{"compound": "SrGeSe3", "space_group": "C2/m", "method": "r2SCAN+rVV10", "volume [A^3/atom]": 27.5}
{"compound": "A-site-ordered spinel Cr₄InCuS₈", "method": "r²SCAN", "volume [A^3/atom]": 18.2}
{"compound": "Ag₁₀Te₄SeS", "space_group": "C2", "method": "r²SCAN", "volume [A^3/atom]": 25.8}
{"compound": "KHSe", "space_group": "R3m", "method": "PET-OMAD-S (machine-learned potential)", "volume [A^3/atom]": 24.7}